Simulation summary

Y2Si5 (P-1) | DFT (r2SCAN) | volume of the unit cell (70 atoms): 1404 Å³ | volume per atom: 20.06 Å³
GdCu2Sn2 (P4/nmm) | DFT (r2SCAN) | volume of the unit cell (10 atoms): 204.2 Å³
Li12Fe4TaO3(HPO4)3(PO4)4(OH) (P1) | r2SCAN+U | volume of the unit cell: 586.8 Å³ | number of formula units Z: 1 | volume per atom: 9.780 Å³
InAlAsSb (Pmm2) | DFT (PBE) | volume of the unit cell: 119.5 Å³ | number of formula units Z: 1
Ti2Ta2CoAl7 (Imm2) | PET-OMat-S (machine-learned potential) | volume of the unit cell: 372.4 Å³ | number of atoms in the cell: 24
Sc2WOs4IrB2 (P4/mbm) | DFT (PBEsol) | volume of the unit cell: 269.0 Å³ | number of atoms in the cell: 20
Cu3NiO5 (P-1) | r2SCAN+U | volume of the unit cell: 185.8 Å³ | number of atoms in the cell: 18 | volume per atom: 10.32 Å³
YbNi2AsP (Fmm2) | HISS | volume of the unit cell (Z = 4): 294.4 Å³
(NO)2(S2O7) (C2/c) | r2SCAN+rVV10 | volume of the unit cell: 645.8 Å³ | number of atoms in the cell: 52
C16 Zr2Rh | PET-MAD-S 1.6 (machine-learned potential) | volume of the unit cell: 239.0 Å³ | number of atoms in the cell: 12 | volume per atom: 19.92 Å³
ZrC (P63mc) | DFT (PBEsol) | volume of the unit cell: 192.0 Å³ | number of atoms in the cell: 12 | volume per atom: 16.00 Å³
Hf6ZrTiN2 (Fm-3m) | hybrid DFT (HSE06) | volume of the unit cell: 721.8 Å³ | number of formula units Z: 4
AgCuGa2TeSe3 (P1) | hybrid DFT (HSE06) | volume of the unit cell: 199.7 Å³ | number of atoms in the cell: 8
Ga4PAs2Sb (Pm) | PBE+D3 | volume of the unit cell (8 atoms): 193.2 Å³
CoMoF7 (Imma) | HSE06+D3 | volume of the unit cell: 548.6 Å³ | number of formula units Z: 4
Pb2Ru2O5 (P4/mmm) | DFT (PBE) | volume of the unit cell: 126.1 Å³ | number of atoms in the cell: 9
PbCdSn2S4 (C2/m) | MACE-MPA-0 (machine-learned potential) | volume of the unit cell: 405.5 Å³ | number of atoms in the cell: 16
Nb4PbGaC2 (P-6m2) | DFT (PBEsol) | volume of the unit cell: 120.7 Å³ | number of formula units Z: 1
Sc2Au3Cu (P4mm) | MACE-MPA-0 (machine-learned potential) | volume of the unit cell (Z = 1): 108.0 Å³ | volume per atom: 17.99 Å³
Cd2Hg4S3Se3 (Cm) | PET-MAD-S 1.6 (machine-learned potential) | volume of the unit cell (Z = 2): 663.3 Å³ | volume per atom: 27.64 Å³
Hg9O2 (C2/m) | r2SCAN+rVV10 | volume of the unit cell: 473.0 Å³ | number of atoms in the cell: 22
vacancy-ordered double perovskite Cs2PtI6 | DFT (PBEsol) | volume of the unit cell (Z = 4): 1437 Å³
NaIn4As3 (P-3m1) | r2SCAN+rVV10 | volume of the unit cell (8 atoms): 221.6 Å³ | volume per atom: 27.70 Å³
V12W2SiGe (Fm-3) | vdW-DF2 | volume of the unit cell: 928.6 Å³ | number of formula units Z: 4
CsLiH2 (R3m) | MACE-MPA-0 (machine-learned potential) | volume of the unit cell (hexagonal axes): 225.0 Å³ | number of atoms in the cell: 12 | volume per atom: 18.75 Å³
Ca2MgCoS4 (Pmm2) | DFT (PBEsol) | volume of the unit cell (8 atoms): 155.2 Å³
CsCa4P2As (P4/mmm) | DFT-LDA | volume of the unit cell: 259.9 Å³ | number of atoms in the cell: 8
MgSi3S2 (R-3m) | DFT (r2SCAN) | volume of the unit cell (hexagonal axes): 718.9 Å³ | number of atoms in the cell: 36
RhPt5 (Cmmm) | r2SCAN+SOC | volume of the unit cell: 180.5 Å³ | number of atoms in the cell: 12 | volume per atom: 15.04 Å³
Ge3SSeTe (Imm2) | DFT (r2SCAN) | volume of the unit cell (Z = 2): 290.6 Å³
zinc-blende GaN | DFT (PBEsol) | volume of the unit cell (8 atoms): 91.01 Å³
Mn2InB2 (Cmmm) | DFT (PBEsol) | volume of the unit cell (10 atoms): 101.9 Å³ | volume per atom: 10.19 Å³